4H-SnS$_{2}$
functional: r2SCAN+D3(BJ)
cell volume: 137.9 Å³
number of formula units Z: 2

NiFeF$_{7}$ [#2]
functional: r2SCAN meta-GGA
cell volume: 211.1 Å³
number of atoms in the cell: 18
volume per atom: 11.73 Å³

NaCl-type SrSe
functional: SevenNet-l3i5 (machine-learned potential)
cell volume: 250.1 Å³
number of formula units Z: 4
volume per atom: 31.27 Å³

orthorhombic Sc$_{2}$W$_{3}$O$_{12}$
functional: r2SCAN meta-GGA
cell volume: 1250 Å³
number of formula units Z: 4
volume per atom: 18.38 Å³

alpha-Ta$_{2}$C [#164]
functional: vdW-DF2
cell volume: 43.92 Å³
number of atoms in the cell: 3

MoSSe [#186]
functional: DFT-LDA
cell volume (6 atoms): 108.3 Å³
volume per atom: 18.06 Å³

CuAlSeTe [#24]
functional: HSEsol+SOC
cell volume (Z = 4): 383.7 Å³
volume per atom: 23.98 Å³

ScAuSi [#216]
functional: r2SCAN meta-GGA
cell volume (12 atoms): 230.9 Å³

GdSc$_{3}$S$_{6}$ [#176]
functional: r2SCAN meta-GGA
cell volume (20 atoms): 460.8 Å³

δ-HfN
functional: DFT (PBE)
cell volume: 92.09 Å³
number of formula units Z: 4

Si$_{8}$CGe$_{7}$ [#38]
functional: r2SCAN meta-GGA
cell volume (32 atoms): 628.2 Å³

pyrite-type ZnSe2 [Pa-3]
functional: r2SCAN meta-GGA
cell volume (12 atoms): 250.9 Å³

Sc$_{3}$Si$_{4}$Bi$_{3}$ [#10]
functional: r2SCAN+rVV10
cell volume: 1833 Å³
number of formula units Z: 8
volume per atom: 22.91 Å³

Zn$_{4}$Te$_{3}$Se [#215]
functional: Stillinger-Weber (force field)
cell volume (8 atoms): 215.1 Å³

siderite (FeCO3) [R-3c]
functional: DFT (PBE)
remark: not the ground state
cell volume (hexagonal axes): 296.7 Å³
number of formula units Z: 6

BNbO4 [F-43m]
functional: HSE06 hybrid DFT
cell volume (Z = 4): 433.2 Å³

Cd$_{5}$S$_{3}$Se$_{2}$ [#71]
functional: r2SCAN meta-GGA
cell volume: 427.0 Å³
number of formula units Z: 2

TlAgBi$_{2}$SnS$_{5}$ [#160]
functional: r2SCAN meta-GGA
cell volume (hexagonal axes, 30 atoms): 745.5 Å³

SrAgGa$_{6}$ [#123]
functional: HSE06 hybrid DFT
cell volume: 165.1 Å³
number of atoms in the cell: 8

AuAlSe$_{2}$ [#15]
functional: r2SCAN meta-GGA
cell volume (Z = 4): 355.6 Å³

Ti$_{4}$RuAg [#123]
functional: PET-OMAD-S (machine-learned potential)
cell volume (6 atoms): 94.54 Å³

PuFe$_{2}$ [#227]
functional: r2SCAN meta-GGA
cell volume: 387.6 Å³
number of formula units Z: 8
volume per atom: 16.15 Å³

BeZn$_{3}$S$_{4}$ [#156]
functional: DFT (PBEsol)
cell volume (Z = 1): 143.9 Å³

U$_{3}$Ir$_{4}$Ge$_{4}$ [#115]
functional: r2SCAN meta-GGA
cell volume (11 atoms): 212.5 Å³